Calculated properties

We ran r²SCAN+rVV10 on Ca3Se2S (space group P-3m1, no. 164) (at 600 kelvin) and found that its lattice thermal conductivity is 4.5 W/(m K), its lattice contribution to thermal conductivity in the isotopically pure limit is 4.6 W/(m K), its lattice thermal conductivity including grain-boundary scattering (100 nm grains) is 3.5 W/(m K), its thermal diffusivity of the lattice is 2.7 mm²/s, its isochoric volumetric heat capacity is 1.65 MJ/(m³ K) and its heat-capacity-weighted anharmonic phonon linewidth as a percentage of frequency is 2.0.
We ran DFT-r2SCAN on a dilute Al impurity in FeB-type hafnium monosilicide and found that its enthalpy of solution of Al substituting for Hf is 1.57 eV, its enthalpy of solution of Al substituting for Hf at the solubility limit is 1.57 eV and its change in supercell volume on replacing one hafnium atom with aluminum is -2.1 Å3.